DFT results

Sr3SeO6 (P21/c, no. 14) / DFT (r2SCAN) / nearest neighbours (Se–O): 1.81 Å / nearest neighbours (Sr–O): 2.38 Å
intermetallic FeAu2 (I4/mmm, no. 139) / DFT (r2SCAN) / nearest neighbours (Fe–Au): 2.73 Å